Simulation summary

## CrAl3 intermetallic (space group I4/mmm)
LDA results
unit cell volume: 109.6 Å³
number of atoms in the cell: 8
volume per atom: 13.70 Å³

## GaAgSSe (space group I212121)
GGA-PBEsol results
unit cell volume: 364.0 Å³
number of atoms in the cell: 16

## V5ReSi2 (vanadium rhenium silicide) (space group P-4m2)
r²SCAN results
unit cell volume: 103.0 Å³
number of formula units Z: 1

## Sr2GeMnO6 (space group P-3m1)
CHGNet 0.3.0 (machine-learned potential) results
remark: not the ground state
unit cell volume: 131.5 Å³
number of formula units Z: 1

## EuSiF6 (space group P-31c)
r²SCAN results
unit cell volume: 218.9 Å³
number of formula units Z: 2

## AsPO2F6 (space group P-1)
HSE06+D3(BJ) results
unit cell volume: 268.2 Å³
number of formula units Z: 2
volume per atom: 13.41 Å³

## LaPtSn intermetallic (space group P63/mmc)
GGA-PBE results
unit cell volume (Z = 2): 149.8 Å³

## Y5Co2Ir intermetallic (space group I4/mcm)
r²SCAN results
unit cell volume (Z = 4): 732.2 Å³

## Y2CrPt4Ge3 (yttrium chromium platinum germanide) (space group P-4m2)
r²SCAN results
unit cell volume (10 atoms): 183.5 Å³

## CuAg2SbSe4 (space group Fmm2)
GGA-PBEsol results
unit cell volume (32 atoms): 799.7 Å³
volume per atom: 24.99 Å³

## Hf2RePt intermetallic (space group P4/mmm)
LDA results
unit cell volume: 67.77 Å³
number of formula units Z: 1

## beta-TiLi2O3
r²SCAN results
unit cell volume (Z = 8): 421.4 Å³
volume per atom: 8.780 Å³

## MgHf intermetallic (space group R-3m)
PET-OMat-S (machine-learned potential) results
unit cell volume (hexagonal axes, 6 atoms): 132.5 Å³

## CsGaH3 (cesium gallium hydride) (space group P-3m1)
r²SCAN results
unit cell volume: 217.6 Å³
number of atoms in the cell: 10

## ordered Hg0.75Cd0.25S (space group P-43m)
r²SCAN+rVV10 results
unit cell volume: 203.7 Å³
number of atoms in the cell: 8

## Ba9W7O27 (space group R-3m)
r²SCAN results
unit cell volume (hexagonal axes): 1789 Å³
number of atoms in the cell: 129

## MgCd3O4 (magnesium cadmium oxide) (space group P-43m)
r²SCAN results
unit cell volume: 120.4 Å³
number of formula units Z: 1

## NaAs (sodium arsenide) (space group P21/c)
HSEsol results
unit cell volume (Z = 8): 367.5 Å³

## L12 PtFe3 (space group Pm-3m)
GGA-PBEsol results
unit cell volume: 49.65 Å³
number of formula units Z: 1

## Ba8Bi4O17 (barium bismuth oxide) (space group I4mm)
r²SCAN results
unit cell volume (58 atoms): 1075 Å³

## ScGaN2 (space group Fd-3m)
GGA-PBEsol results
unit cell volume: 657.9 Å³
number of formula units Z: 16

## Mg2Ru5GaP2 (magnesium ruthenium gallium phosphide) (space group P4/mbm)
r²SCAN results
unit cell volume (Z = 2): 284.8 Å³

## BiTeH (space group P-1)
LDA results
unit cell volume (6 atoms): 163.0 Å³
volume per atom: 27.17 Å³

## Ba2Fe3PdAs4 (barium iron palladium arsenide) (space group Ibam)
r²SCAN results
unit cell volume: 867.2 Å³
number of atoms in the cell: 40

## CaPdIn3 (space group Pnma)
r²SCAN results
unit cell volume (Z = 4): 473.4 Å³

## Zr2NbPt intermetallic (space group P4/mmm)
r²SCAN results
unit cell volume: 77.00 Å³
number of atoms in the cell: 4

## LaCuGa intermetallic (space group C2/m)
r²SCAN results
unit cell volume (Z = 4): 258.5 Å³

## ScOsIr6 intermetallic (space group Fm-3m)
GGA-PBEsol results
unit cell volume: 457.6 Å³
number of atoms in the cell: 32
volume per atom: 14.30 Å³

## Pb4ZnS4Te (space group Imm2)
r²SCAN results
unit cell volume (Z = 2): 668.4 Å³
volume per atom: 33.42 Å³

## BaSn2 intermetallic (space group Pnma)
HSE06 results
unit cell volume: 887.2 Å³
number of formula units Z: 8
volume per atom: 36.97 Å³

## Li2ZrN2 (lithium zirconium nitride) (space group P-3m1)
r²SCAN results
unit cell volume (5 atoms): 50.60 Å³
volume per atom: 10.12 Å³

## La2Se2HF (space group P-6m2)
SCAN results
unit cell volume: 122.7 Å³
number of atoms in the cell: 6